We ran SCAN on NaCaB$_5$O$_6$(OH)$_6$·5H$_2$O (P$\bar{1}$) and found that its unit-cell volume is 660.0 Å³ and its number of formula units Z is 2.

We ran DFT-r2SCAN on ScHf$_3$N$_4$Te$_2$ (P$\bar{3}$m1) and found that its cell volume (20 atoms) is 332.2 Å³ and its volume per atom is 16.61 Å³.

We ran SevenNet-l3i5 (machine-learned potential) on ZnNi$_2$Ga (P4/mmm) (remark: doubtful: it relaxed to a cell whose proportions differ from the given one's by over 8%) and found that its conventional cell volume (Z = 1) is 49.19 Å³.

When BeZnS$_2$ (Pmn2$_1$) is calculated with SevenNet-l3i5+D3(BJ) (machine-learned potential), the conventional cell volume is 131.9 Å³ and the number of atoms in the cell is 8.

We ran rigid-ion Morse (force field) on MgZnO2 (C2/m) and found that its volume of the conventional unit cell (16 atoms) is 148.6 Å³ and its volume per atom is 9.286 Å³.

When SrYb3O4 (Pm-3m) is calculated with DFT-r2SCAN, the unit cell volume is 116.2 Å³ and the number of formula units Z is 1.

When Ge$_2$BiSbSe$_5$ (R3m) is calculated with DFT (LDA), the unit cell volume (hexagonal axes) is 664.0 Å³ and the number of atoms in the cell is 27.

When Zr2Nb2C3 (C2/m) is calculated with DFT-r2SCAN, the unit cell volume (14 atoms) is 193.2 Å³ and the volume per atom is 13.80 Å³.